| compound | symmetry | case | method | remark | result |
|---|---|---|---|---|---|
| Si0.32La0.28Al0.24Mg0.16O1.58 glass | - | - | HSE06 | a learned potential made the glass | calculated Eg (with band tails) 5.587 eV |
| CsCl-type ruthenium monosilicide | Pm-3m | - | PBEsol | - | EPC constant λ 0.138; electronic mean free path at T = 300 K 44.22 nm |
| Hf0.67Si0.27Ti0.06O2 glass | - | - | r2SCAN+rVV10 | a learned potential made the glass | harmonic specific heat at 100 K 0.134 J/g·K; harmonic specific heat at 150 K 0.201 J/g·K; harmonic specific heat at 200 K 0.254 J/g·K; harmonic specific heat at 250 K 0.296 J/g·K; harmonic specific heat at 300 K 0.328 J/g·K; harmonic specific heat at 400 K 0.371 J/g·K |
| TaCu3Se3S | R3m | electrons in the conduction band | HSE06 + spin-orbit coupling | - | thermoelectric power (TEP) at 300 K with doping of 1e+18 per cubic centimetre -632 uV/K; thermoelectric power (TEP) at 300 K with doping of 1e+19 per cubic centimetre -434 uV/K; thermoelectric power (TEP) at 300 K with doping of 1e+20 per cubic centimetre -240 uV/K; thermoelectric power (TEP) at 300 K with doping of 1e+21 per cubic centimetre -75 uV/K |
| Al31SiO48 | R3 | - | r2SCAN | - | mass density 3.96 g/cm3; energy above the lowest-energy combination of other phases 61 meV/atom; atomisation energy per atom 6.38 eV/atom; density of states at the Fermi energy 0.03 per eV per atom |
| omeiite (OsAs2) | Pnnm | (110) surface, ending in As over As and 2 Os | r2SCAN | - | direction-averaged surface stress (tensile positive) 2.9 N/m |
| MoSnO4 | I41md | - | LDA | doubtful: it includes the strain energy of another functional's geometry | E_f -2.03 eV/atom |
| platinum disulphide (PtS2) | Fd-3m | - | HSE06 | - | calculated smallest direct gap 2.229 eV |
| Al2ZnSiN4 | I-4 | - | r2SCAN | - | mass density 4.10 g/cm3; energy above the lowest-energy combination of other phases 37 meV/atom; atomisation energy per atom 5.32 eV/atom |
| andalusite-type Al2GeO5 | - | V(O), site 4g at 0.07 0.14 0 | DD-RSH-CAM | further charges may be stable; The perfect crystal gains by a distortion that a defect or a carrier set off in another calculation, so it is probably unstable at 0 K, and these numbers are for the undistorted form | ε(2+/0) − Ev 4.28 eV; Ec − ε(2+/0) 3.83 eV |
| ScCa2TlBr8 | P2/m | - | r2SCAN+rVV10 | - | energy above hull (E_hull) 72 meV/atom; atomisation energy per atom 3.80 eV/atom; mass density 4.12 g/cm3; formation energy E_f calculated with spin–orbit coupling (SOC) -1.881 eV/atom |
| PdTi2Sb3 | P-4m2 | on the lattice of Hf2PdSb3 | r2SCAN | - | nearest-neighbor distance averaged over all atoms 2.892 Å; ⟨dNN⟩ (Ti site, 9-fold coordination) 2.982 Å |
| YbMg2RuH8 | P-3m1 | - | r2SCAN | - | mean net atomic charge of Yb from Bader analysis 1.56 e; mean net atomic charge of Mg from Bader analysis 1.67 e; mean net atomic charge of Ru from Bader analysis -0.36 e; mean net atomic charge of H from Bader analysis -0.57 e |
| Ga4Si3O12 | I-42d | - | r2SCAN | - | net magnetization 0.00 Bohr magnetons per atom |
| NbCrPd14 | P4/mmm | - | r2SCAN | - | average volume per atom 15.0 Å^3/atom |
| SrCu3O4 | Cmmm | (001) surface, ending in half a plane of Sr over Cu3O4, from the bulk band edges | r2SCAN | - | surface EA 1.53 eV |
| AlAu5 | Pmmn | - | PBEsol | - | E_f -0.18 eV/atom |
| Ta2Se(001)/cubic TaN(100) interface | - | - | r2SCAN+rVV10 | - | interfacial work of separation 0.825 J/m²; minimum atom–atom distance between film and substrate 2.97 Å; contact potential 0.788 eV |
| orthorhombic lanthanum scandium oxide | Pnma | +1.6% biaxial strain in the (001) plane | SevenNet-0 (machine-learned potential) | - | strain energy Es 5.038 meV/atom; avg. in-plane stress (+ = tension) 3.620 GPa |
| cubic Laves phase Cr2Hf | - | - | HSE06 | - | average volume per atom 14.5 Å^3/atom |
| RhNbGe | F-43m | - | PBEsol+DMFT | - | calculated E_gap 0.67 eV |
| CdK2Br3Cl | Immm | - | r2SCAN+rVV10 | - | E_f -1.64 eV/atom |
| orthorhombic barium carbonate | Pnma | Li(i), in the growth that favours it most | r2SCAN with HSE06 band edges | further charges may be stable | defect formation enthalpy with the Fermi energy at midgap 0.19 eV |
| AgCuSc | P4/mmm | - | r2SCAN | - | absorption cross section per unit volume of a small sphere in water from 400 to 700 nm 18 μm²/μm³; absorption cross section per unit volume of a small sphere in water from 700 to 1350 nm 7.4 μm²/μm³ |
| Np2PaTl3S6 | C2/m | - | HSE06 | - | calculated Eg (one spin channel) 2.88 eV |
| La6Ru2Pd | C2/m | - | r2SCAN | - | average Bader volume per La atom 30.8 Å3; average Bader volume per Ru atom 32.3 Å3; average Bader volume per Pd atom 34.0 Å3 |
| orthorhombic Sr2Si | Pnma | Si vacancy, in the growth that favours it most | r2SCAN with HSE06 band edges | further charges may be stable | defect formation energy at the valence band maximum (q = +4) 0.27 eV; defect formation energy at the valence band maximum (q = +3) -0.28 eV; defect formation energy at the valence band maximum (q = +2) -0.53 eV; defect formation energy at the valence band maximum (q = +1) 0.08 eV |
| PdNi4Hf | F-43m | - | r2SCAN | - | E_f -0.43 eV/atom |
| Li2SiF6 | P321 | at 300 K | r2SCAN | - | phonon thermal conductivity 2.9 W m-1 K-1; lattice contribution to thermal conductivity in the isotopically pure limit 2.9 W m-1 K-1; κL at 100 nm grain size 2.5 W m-1 K-1; thermal diffusivity of the lattice 0.89 mm²/s; volumetric specific heat at constant volume 3.21 MJ/(m³ K); heat-capacity-weighted anharmonic linewidth (% of frequency) 4.2 |
| Ti3HfSi2C6 | P3m1 | - | r2SCAN-L | - | calculated smallest direct gap 0.982 eV |
| NpDyBa2O6 | C2/m | - | r2SCAN | 4f levels left out | calculated direct gap Eg^dir 1.09 eV |
| Ag5Pt(110) surface | P4/mmm | 4.0 Å film | rev-vdW-DF2 | - | WF 4.96 eV |